DFT results

PtTiO$_{4}$ (No. 109), hole carriers
functional: r²SCAN with spin–orbit coupling
remark: The undoped crystal's own electrons and holes change the coefficient by 10 μV/K or more up to 10¹⁹ per cm³ at 900 K, and the second set's often at heavier doping and lower temperature too. Those values hang on the gap, and on giving electrons and holes the same relaxation time. r2SCAN usually makes a gap too narrow. HSE06 gives these bands a gap of 2.34 eV
thermoelectric power (TEP) at 600 K with doping of 1e+18 per cubic centimetre: 723 μV/K
thermoelectric power (TEP) at 600 K with doping of 1e+19 per cubic centimetre: 525 μV/K
thermoelectric power (TEP) at 600 K with doping of 1e+20 per cubic centimetre: 328 μV/K
thermoelectric power (TEP) at 600 K with doping of 1e+21 per cubic centimetre: 145 μV/K

WO3 (Im-3), holes
functional: HSE06 with spin–orbit coupling
thermoelectric power (TEP) at 600 K with doping of 1e+18 per cubic centimetre: 874 μV/K
thermoelectric power (TEP) at 600 K with doping of 1e+19 per cubic centimetre: 676 μV/K
thermoelectric power (TEP) at 600 K with doping of 1e+20 per cubic centimetre: 478 μV/K
thermoelectric power (TEP) at 600 K with doping of 1e+21 per cubic centimetre: 278 μV/K

LaIrGe$_{3}$ (No. 107), hole carriers
functional: r²SCAN with spin–orbit coupling
remark: The undoped crystal's own electrons and holes change the coefficient by 10 μV/K or more up to 10²¹ per cm³ at 300 K, up to 10²¹ at 600 K and up to 10²¹ at 900 K, and the second set's often at heavier doping and lower temperature too. Those values hang on the overlap, and on giving electrons and holes the same relaxation time. HSE06 gives these bands no gap
thermoelectric power (TEP) at 600 K with doping of 1e+18 per cubic centimetre: 4 μV/K
thermoelectric power (TEP) at 600 K with doping of 1e+19 per cubic centimetre: 4 μV/K
thermoelectric power (TEP) at 600 K with doping of 1e+20 per cubic centimetre: 4 μV/K
thermoelectric power (TEP) at 600 K with doping of 1e+21 per cubic centimetre: 4 μV/K

IrSbTe (No. 198), electron carriers
functional: HSE06 with spin–orbit coupling
thermoelectric power (TEP) at 600 K with doping of 1e+18 per cubic centimetre: -572 μV/K
thermoelectric power (TEP) at 600 K with doping of 1e+19 per cubic centimetre: -376 μV/K
thermoelectric power (TEP) at 600 K with doping of 1e+20 per cubic centimetre: -194 μV/K
thermoelectric power (TEP) at 600 K with doping of 1e+21 per cubic centimetre: -96 μV/K

stillwellite-type calcium borophosphate, electron carriers
functional: HSE06 with spin–orbit coupling
thermoelectric power (TEP) at 600 K with doping of 1e+18 per cubic centimetre: -497 μV/K
thermoelectric power (TEP) at 600 K with doping of 1e+19 per cubic centimetre: -302 μV/K
thermoelectric power (TEP) at 600 K with doping of 1e+20 per cubic centimetre: -126 μV/K

Bi2Se2S (R3m), electrons
functional: HSE06 with spin–orbit coupling
thermoelectric power (TEP) at 600 K with doping of 1e+18 per cubic centimetre: -320 μV/K
thermoelectric power (TEP) at 600 K with doping of 1e+19 per cubic centimetre: -206 μV/K
thermoelectric power (TEP) at 600 K with doping of 1e+20 per cubic centimetre: -83 μV/K

KMnO4 (Pnma), holes
functional: r²SCAN with spin–orbit coupling
remark: The holes are so heavy that they may hop rather than move in bands, which the calculation assumes
thermoelectric power (TEP) at 600 K with doping of 1e+18 per cubic centimetre: 819 μV/K
thermoelectric power (TEP) at 600 K with doping of 1e+19 per cubic centimetre: 620 μV/K
thermoelectric power (TEP) at 600 K with doping of 1e+20 per cubic centimetre: 422 μV/K
thermoelectric power (TEP) at 600 K with doping of 1e+21 per cubic centimetre: 227 μV/K

CdZnSe$_{2}$ (No. 115), hole carriers
functional: r²SCAN with spin–orbit coupling
thermoelectric power (TEP) at 600 K with doping of 1e+18 per cubic centimetre: 597 μV/K
thermoelectric power (TEP) at 600 K with doping of 1e+19 per cubic centimetre: 401 μV/K
thermoelectric power (TEP) at 600 K with doping of 1e+20 per cubic centimetre: 223 μV/K
thermoelectric power (TEP) at 600 K with doping of 1e+21 per cubic centimetre: 93 μV/K

2H-SnS2 (P-3m1), electrons
functional: HSE06 with spin–orbit coupling
thermoelectric power (TEP) at 600 K with doping of 1e+18 per cubic centimetre: -655 μV/K
thermoelectric power (TEP) at 600 K with doping of 1e+19 per cubic centimetre: -457 μV/K
thermoelectric power (TEP) at 600 K with doping of 1e+20 per cubic centimetre: -263 μV/K
thermoelectric power (TEP) at 600 K with doping of 1e+21 per cubic centimetre: -95 μV/K

CaSc$_{2}$TiO$_{6}$ (No. 146), hole carriers
functional: r²SCAN with spin–orbit coupling
thermoelectric power (TEP) at 600 K with doping of 1e+18 per cubic centimetre: 823 μV/K
thermoelectric power (TEP) at 600 K with doping of 1e+19 per cubic centimetre: 625 μV/K
thermoelectric power (TEP) at 600 K with doping of 1e+20 per cubic centimetre: 427 μV/K
thermoelectric power (TEP) at 600 K with doping of 1e+21 per cubic centimetre: 232 μV/K

chalcopyrite BeGeN$_{2}$, hole carriers
functional: r²SCAN with spin–orbit coupling
thermoelectric power (TEP) at 600 K with doping of 1e+18 per cubic centimetre: 718 μV/K
thermoelectric power (TEP) at 600 K with doping of 1e+19 per cubic centimetre: 520 μV/K
thermoelectric power (TEP) at 600 K with doping of 1e+20 per cubic centimetre: 325 μV/K
thermoelectric power (TEP) at 600 K with doping of 1e+21 per cubic centimetre: 147 μV/K

ScVO4 (P2/c), holes
functional: HSE06 with spin–orbit coupling
thermoelectric power (TEP) at 600 K with doping of 1e+18 per cubic centimetre: 709 μV/K
thermoelectric power (TEP) at 600 K with doping of 1e+19 per cubic centimetre: 511 μV/K
thermoelectric power (TEP) at 600 K with doping of 1e+20 per cubic centimetre: 315 μV/K
thermoelectric power (TEP) at 600 K with doping of 1e+21 per cubic centimetre: 138 μV/K

MgZn2O3 (Cc), holes
functional: HSE06 with spin–orbit coupling
thermoelectric power (TEP) at 600 K with doping of 1e+18 per cubic centimetre: 793 μV/K
thermoelectric power (TEP) at 600 K with doping of 1e+19 per cubic centimetre: 595 μV/K
thermoelectric power (TEP) at 600 K with doping of 1e+20 per cubic centimetre: 398 μV/K
thermoelectric power (TEP) at 600 K with doping of 1e+21 per cubic centimetre: 209 μV/K

CsYMo$_{2}$O$_{8}$ (No. 13), hole carriers
functional: r²SCAN with spin–orbit coupling
thermoelectric power (TEP) at 600 K with doping of 1e+18 per cubic centimetre: 799 μV/K
thermoelectric power (TEP) at 600 K with doping of 1e+19 per cubic centimetre: 600 μV/K
thermoelectric power (TEP) at 600 K with doping of 1e+20 per cubic centimetre: 402 μV/K
thermoelectric power (TEP) at 600 K with doping of 1e+21 per cubic centimetre: 205 μV/K

BaInTaO$_{5}$ (No. 15), electron carriers
functional: HSE06 with spin–orbit coupling
thermoelectric power (TEP) at 600 K with doping of 1e+18 per cubic centimetre: -491 μV/K
thermoelectric power (TEP) at 600 K with doping of 1e+19 per cubic centimetre: -295 μV/K
thermoelectric power (TEP) at 600 K with doping of 1e+20 per cubic centimetre: -123 μV/K

tribarium tungstate (No. 225), hole carriers
functional: r²SCAN with spin–orbit coupling
thermoelectric power (TEP) at 600 K with doping of 1e+18 per cubic centimetre: 888 μV/K
thermoelectric power (TEP) at 600 K with doping of 1e+19 per cubic centimetre: 690 μV/K
thermoelectric power (TEP) at 600 K with doping of 1e+20 per cubic centimetre: 491 μV/K
thermoelectric power (TEP) at 600 K with doping of 1e+21 per cubic centimetre: 292 μV/K

Ba$_{3}$Te$_{2}$Se (No. 164), hole carriers
functional: HSE06 with spin–orbit coupling
thermoelectric power (TEP) at 600 K with doping of 1e+18 per cubic centimetre: 561 μV/K
thermoelectric power (TEP) at 600 K with doping of 1e+19 per cubic centimetre: 366 μV/K
thermoelectric power (TEP) at 600 K with doping of 1e+20 per cubic centimetre: 190 μV/K
thermoelectric power (TEP) at 600 K with doping of 1e+21 per cubic centimetre: 76 μV/K

anti-PbCl2-type dicesium sulfide, hole carriers
functional: r²SCAN with spin–orbit coupling
thermoelectric power (TEP) at 600 K with doping of 1e+18 per cubic centimetre: 766 μV/K
thermoelectric power (TEP) at 600 K with doping of 1e+19 per cubic centimetre: 567 μV/K
thermoelectric power (TEP) at 600 K with doping of 1e+20 per cubic centimetre: 370 μV/K
thermoelectric power (TEP) at 600 K with doping of 1e+21 per cubic centimetre: 180 μV/K

3R-Lu$_{2}$CCl$_{2}$, hole carriers
functional: HSE06 with spin–orbit coupling
thermoelectric power (TEP) at 600 K with doping of 1e+18 per cubic centimetre: 816 μV/K
thermoelectric power (TEP) at 600 K with doping of 1e+19 per cubic centimetre: 617 μV/K
thermoelectric power (TEP) at 600 K with doping of 1e+20 per cubic centimetre: 420 μV/K
thermoelectric power (TEP) at 600 K with doping of 1e+21 per cubic centimetre: 230 μV/K

HgBeSe$_{2}$ (No. 122), electron carriers
functional: HSE06 with spin–orbit coupling
thermoelectric power (TEP) at 600 K with doping of 1e+18 per cubic centimetre: -350 μV/K
thermoelectric power (TEP) at 600 K with doping of 1e+19 per cubic centimetre: -168 μV/K
thermoelectric power (TEP) at 600 K with doping of 1e+20 per cubic centimetre: -54 μV/K

Sr$_{4}$Bi$_{2}$S (No. 64), electron carriers
functional: r²SCAN with spin–orbit coupling
remark: The undoped crystal's own electrons and holes change the coefficient by 10 μV/K or more up to 10¹⁸ per cm³ at 900 K, and the second set's often at heavier doping and lower temperature too. Those values hang on the gap, and on giving electrons and holes the same relaxation time. r2SCAN usually makes a gap too narrow. HSE06 gives these bands a gap of 0.62 eV
thermoelectric power (TEP) at 600 K with doping of 1e+18 per cubic centimetre: -337 μV/K
thermoelectric power (TEP) at 600 K with doping of 1e+19 per cubic centimetre: -166 μV/K
thermoelectric power (TEP) at 600 K with doping of 1e+20 per cubic centimetre: -89 μV/K

barium copper tin sulfide (No. 5), hole carriers
functional: HSE06 with spin–orbit coupling
thermoelectric power (TEP) at 600 K with doping of 1e+18 per cubic centimetre: 743 μV/K
thermoelectric power (TEP) at 600 K with doping of 1e+19 per cubic centimetre: 545 μV/K
thermoelectric power (TEP) at 600 K with doping of 1e+20 per cubic centimetre: 348 μV/K
thermoelectric power (TEP) at 600 K with doping of 1e+21 per cubic centimetre: 156 μV/K

Mg$_{2}$ZnMoO$_{6}$ (No. 146), hole carriers
functional: HSE06 with spin–orbit coupling
thermoelectric power (TEP) at 600 K with doping of 1e+18 per cubic centimetre: 763 μV/K
thermoelectric power (TEP) at 600 K with doping of 1e+19 per cubic centimetre: 565 μV/K
thermoelectric power (TEP) at 600 K with doping of 1e+20 per cubic centimetre: 367 μV/K
thermoelectric power (TEP) at 600 K with doping of 1e+21 per cubic centimetre: 176 μV/K

SrLaAuS3 (Cmcm), electrons
functional: HSE06 with spin–orbit coupling
thermoelectric power (TEP) at 600 K with doping of 1e+18 per cubic centimetre: -528 μV/K
thermoelectric power (TEP) at 600 K with doping of 1e+19 per cubic centimetre: -339 μV/K
thermoelectric power (TEP) at 600 K with doping of 1e+20 per cubic centimetre: -186 μV/K
thermoelectric power (TEP) at 600 K with doping of 1e+21 per cubic centimetre: -73 μV/K